Computed values

HSEsol gives δ-Er₂S₃ in #11 (remark: 4f levels left out) a calculated band gap of 2.13 eV. When it is measured, the band gap is 2.58 eV (monoclinic, single crystal).
HSE gives Lu(OH)2Br in Pnma a calculated band gap of 5.42 eV.
G0W0 with spin-orbit coupling predicts that triclinic RbKPbSnBr₂Cl₄ in #2 has a calculated band gap of 3.01 eV.
r²SCAN+rVV10 predicts that CaAg2Te2 in P-3m1 has a calculated band gap of 1.46 eV.
HISS+SOC predicts that tetragonal ZnIn₂GeN₄ in #121 has a calculated band gap of 2.27 eV.
r²SCAN gives tetragonal Mg₃NbAu₄ in #123 ((001) biaxial strain, ε_∥ = +2%, ε_⊥ = 0) a calculated band gap of 0.00 eV.
r²SCAN+U gives TiTaO4 in I41md a calculated band gap of 1.26 eV.
HSE gives the (100) surface of BeCN2 in I-4m2 (8.9 Å film) a calculated band gap of 5.36 eV.